First-principles data

| crystal | space group | system | method | calculated VBM–CBM gap [eV] | measured |
|---|---|---|---|---|---|
| C₂H₈ClN₅O | #2 | -3% axial strain in the [001] direction | HSE06+D3(BJ) | 5.90 | - |
| hafnium titanium oxide Hf₂TiO₆ | #136 | - | GW (G₀W₀@r²SCAN) | 4.62 | - |
| Zr₃TaSn₂ intermetallic | #164 | - | r2SCAN | 0.00 | - |
| monoclinic Ga₂O₃ | - | under biaxial strain of +2% in the (001) plane, other dimensions fixed | B3PW91 | 4.04 | unstrained Ga2O3 (C2/m): band gap = 4.9 eV (direct) |